First-principles data

crystal	symmetry	case	measured	theory	result
Sr2OsH6	Fm-3m	-	-	r2SCAN meta-GGA	net magnetic moment 0.00 μB per atom
ordered Ta₀.₅Nb₀.₅	No. 221	-	-	DFT (PBE)	density of states within about 0.4 eV of the Fermi level 1.378 states/eV per atom; energy of mixing from Nb and Ta in the Im-3m structure -1.699 meV/atom
AsMgNa	No. 62	-	-	r2SCAN meta-GGA	mean electron effective mass 0.16 electron masses
B2 GaRu	No. 221	pressurized to 6 GPa	-	DFT (PBEsol)	resistivity at 300 K 9.8 μΩ cm
K2(BF4)F	P21/c	-	-	HSE06 hybrid DFT	calculated band gap 8.28 eV
Li₂O₃Si	No. 15	-	-	r2SCAN meta-GGA	net magnetic moment 0.00 μB per atom
zinc-blende CdTe	-	(110)-plane biaxial strain: -1.5%, cell clamped out of plane	unstrained CdTe (F-43m): band gap = 1.45 eV (bulk)	AM05+SOC	calculated smallest direct gap 0.472 eV
BMnO₄Pb	No. 62	-	-	r2SCAN meta-GGA	net magnetic moment 0.57 μB per atom